Calculated properties

In the lab, Ba6Sn7S20 (monoclinic) shows a density of 4.236 g/cm³ (calculated from lattice parameters, X-ray). Ba6Sn7S20 (space group C2/c) was studied in r²SCAN+rVV10, where its hull distance equals 18 meV per atom, its cohesive energy E_c equals 4.28 eV atom⁻¹, its calculated density equals 4.22 g cm⁻³ and its formation energy per atom including spin-orbit coupling equals -1.275 eV atom⁻¹.

Within r²SCAN+rVV10, BiAlTeCl4 (space group I-4) is found to have a hull distance of 10 meV per atom, a cohesive energy E_c of 3.36 eV atom⁻¹, a calculated density of 3.93 g cm⁻³ and a formation energy per atom including spin-orbit coupling of -1.323 eV atom⁻¹.

C3H8BrNPd (space group P21/c) was studied in r²SCAN+rVV10, where its hull distance equals 161 meV per atom, its cohesive energy E_c equals 3.94 eV atom⁻¹ and its calculated density equals 2.73 g cm⁻³.

Ba₂YHO₃ (space group No. 129) was studied in r2SCAN, where its hull distance equals 0.0 meV per atom, its cohesive energy E_c equals 5.45 eV atom⁻¹ and its calculated density equals 5.17 g cm⁻³.

SrCaB2O5 (space group Pbca) was studied in r2SCAN, where its hull distance equals 0.0 meV per atom, its cohesive energy E_c equals 6.44 eV atom⁻¹ and its calculated density equals 3.37 g cm⁻³.

C19H25NO8 (space group P1) was studied in r²SCAN+rVV10, where its hull distance equals 170 meV per atom, its cohesive energy E_c equals 4.76 eV atom⁻¹ and its calculated density equals 1.39 g cm⁻³.

Ba₄SrCl₁₀ (space group No. 87) was studied in r²SCAN+rVV10, where its hull distance equals 21 meV per atom, its cohesive energy E_c equals 4.59 eV atom⁻¹ and its calculated density equals 3.49 g cm⁻³.

When MgTi2O5 (Cmcm) is measured, the density is 3.58 g/cm³. Within r2SCAN, magnesium dititanate (space group No. 63) is found to have a hull distance of 105 meV per atom, a cohesive energy E_c of 6.33 eV atom⁻¹ and a calculated density of 3.17 g cm⁻³.

HgCrPuO₆ (space group No. 14) was studied in r2SCAN, where its hull distance equals 149 meV per atom, its cohesive energy E_c equals 4.62 eV atom⁻¹, its calculated density equals 7.74 g cm⁻³ and its formation energy per atom including spin-orbit coupling equals -1.953 eV atom⁻¹.

Within r2SCAN, SrCuNpO₅ (space group No. 2) is found to have a hull distance of 98 meV per atom, a cohesive energy E_c of 5.58 eV atom⁻¹, a calculated density of 6.50 g cm⁻³ and a formation energy per atom including spin-orbit coupling of -2.586 eV atom⁻¹.

vacancy-ordered double perovskite cesium hexabromoplatinate was studied in r²SCAN+rVV10, where its hull distance equals 0.0 meV per atom, its cohesive energy E_c equals 3.08 eV atom⁻¹, its calculated density equals 5.26 g cm⁻³ and its formation energy per atom including spin-orbit coupling equals -1.232 eV atom⁻¹.

AgVO₃·H₂O (space group No. 62) was studied in r²SCAN+rVV10, where its hull distance equals 57 meV per atom, its cohesive energy E_c equals 4.54 eV atom⁻¹ and its calculated density equals 4.01 g cm⁻³.

Cs4SnS4 (space group P42/nmc) was studied in r²SCAN+rVV10, where its hull distance equals 14 meV per atom, its cohesive energy E_c equals 3.37 eV atom⁻¹, its calculated density equals 3.79 g cm⁻³ and its formation energy per atom including spin-orbit coupling equals -1.275 eV atom⁻¹.

Mn₆O₇F₅ (space group No. 1) was studied in r²SCAN+U, where its hull distance equals 51 meV per atom and its calculated density equals 4.67 g cm⁻³.

Within r2SCAN, LiCu₂F₅ (space group No. 63) is found to have a hull distance of 49 meV per atom, a cohesive energy E_c of 3.84 eV atom⁻¹ and a calculated density of 3.98 g cm⁻³.

BaFe2Se3 (space group Pmc21) was studied in r²SCAN+rVV10, where its hull distance equals 0.0 meV per atom, its cohesive energy E_c equals 4.45 eV atom⁻¹ and its calculated density equals 5.44 g cm⁻³.

Within r2SCAN, Na₄PbPd₃O₈ (space group No. 12) is found to have a hull distance of 61 meV per atom, a cohesive energy E_c of 3.77 eV atom⁻¹, a calculated density of 6.16 g cm⁻³ and a formation energy per atom including spin-orbit coupling of -1.124 eV atom⁻¹.

C₁₂H₁₇NO₄ (space group No. 2) was studied in r²SCAN+rVV10, where its hull distance equals 251 meV per atom, its cohesive energy E_c equals 4.59 eV atom⁻¹ and its calculated density equals 1.43 g cm⁻³.

Within r²SCAN+U, Cs4CaNp3O12 (space group Im-3m) is found to have a hull distance of 32 meV per atom and a calculated density of 7.24 g cm⁻³.

Within r²SCAN+rVV10, C15H13N3OS2 (space group P-1) is found to have a hull distance of 199 meV per atom, a cohesive energy E_c of 5.05 eV atom⁻¹ and a calculated density of 1.47 g cm⁻³.

Within r2SCAN, KAgCeF₆ (space group No. 147) is found to have a hull distance of 0.0 meV per atom, a cohesive energy E_c of 4.67 eV atom⁻¹ and a calculated density of 4.97 g cm⁻³.

Within r²SCAN+rVV10, Fr₂PuO₅ (space group No. 123) is found to have a hull distance of 87 meV per atom, a calculated density of 6.51 g cm⁻³, a formation energy per atom including spin-orbit coupling of -2.160 eV atom⁻¹ and a N(E_F) with SOC of 0.73 per eV per atom.

Within r²SCAN+U, CuZnF₄ (space group No. 15) is found to have a hull distance of 34 meV per atom and a calculated density of 5.01 g cm⁻³.

C₇H₈O₃S (space group No. 19) was studied in r²SCAN+rVV10, where its hull distance equals 272 meV per atom, its cohesive energy E_c equals 4.70 eV atom⁻¹ and its calculated density equals 1.64 g cm⁻³.